First-principles data

We ran r²SCAN+rVV10 on orthorhombic K3Cu5Se5 (potassium copper selenide) (Cmcm, #63) and found that its cell volume is 1396 Å³ and its number of formula units Z is 4.